Computed values

Cs6AgAu3I2 (I4mm) by MACE-MPA-0+D3(BJ) (machine-learned potential) → cell volume (Z = 2) 988.7 Å³
tetragonal Sr<sub>3</sub>Mg<sub>4</sub>La (P4/mmm) by r2SCAN → cell volume 282.8 Å³, number of atoms in the cell 8